First-principles data

| compound | symmetry | case | method | result |
|---|---|---|---|---|
| TiNbPdZn intermetallic | P4mm, #99 | - | r2SCAN | magnitude of C_Q(Nb) 4.86 MHz; highest NQR transition frequency for Nb 0.809 MHz; V_zz at the Pd nucleus 2.78 ×10²¹ V/m²; EFG asymmetry parameter η at the Pd site 0.00; magnitude of C_Q(Pd) 44.4 MHz; highest NQR transition frequency for Pd 13.3 MHz |
| TiAgZn intermetallic | P-6m2, #187 | constrained to the HfAgZn lattice | PBEsol+DMFT | largest paramagnetic-state d-shell local moment at long times 0.521 μB; largest unscreened (instantaneous) d-shell local moment 1.812 μB; ratio of the quasiparticle effective mass to the band mass 1.407 |